{"formula": "nickel aluminum germanide (Ni2AlGe)", "sg": "P4/mmm", "xc": "RPA@r2SCAN", "remark": "doubtful: the cell and its end members may not have kept one structure", "energy of mixing ΔE_mix (reference states: NiAl and NiGe, both in space group Pm-3m) [meV atom⁻¹]": -30.02}